Q: What does r2SCAN give for Be₈BC₃ (space group Pm3̄m) (spin-orbit: if heavy)?
A: The phonon-limited resistivity at 300 K along the best direction in r2SCAN, with any correction for spin-orbit coupling is 9.61 μΩ cm, the ratio of the highest to the lowest resistivity by direction in r2SCAN, with any correction for spin-orbit coupling is 1.00, the phonon-limited resistivity at 77 K by Ziman's formula in r2SCAN, with any correction for spin-orbit coupling is 0.08 μΩ cm, the rise of the phonon-limited resistivity with temperature at 300 K is 0.685 % per K, the Drude lifetime of the electrons at 300 K in r2SCAN, with any correction for spin-orbit coupling is 20.3 fs and the plasma energy in r2SCAN, with any correction for spin-orbit coupling is 5.01 eV.

Task: estimate the r2SCAN result for TiBeSi (space group P6₃/mmc) (spin-orbit: if heavy).
Answer: phonon-limited resistivity at 300 K along the best direction in r2SCAN, with any correction for spin-orbit coupling 10.58 μΩ cm, ratio of the highest to the lowest resistivity by direction in r2SCAN, with any correction for spin-orbit coupling 1.42, phonon-limited resistivity at 77 K by Ziman's formula in r2SCAN, with any correction for spin-orbit coupling 0.97 μΩ cm, rise of the phonon-limited resistivity with temperature at 300 K 0.436 % per K, Drude lifetime of the electrons at 300 K in r2SCAN, with any correction for spin-orbit coupling 32.7 fs and plasma energy in r2SCAN, with any correction for spin-orbit coupling 3.37 eV